Crystal	Space group	Functional	Result
monoclinic Rb2In2S5	#15	r²SCAN+rVV10	unit-cell volume 1104 Å³; number of atoms in the cell 36; volume per atom 30.68 Å³
hexagonal SrCdS2	#186	DFT-r2SCAN	unit cell volume 216.8 Å³; number of formula units Z 2
monoclinic La4Y2O9	#12	WC	volume of the conventional unit cell 456.7 Å³; number of atoms in the cell 30; volume per atom 15.22 Å³
tetragonal barium arsenide (Ba3As2)	#122	r²SCAN+rVV10	conventional cell volume (80 atoms) 2970 Å³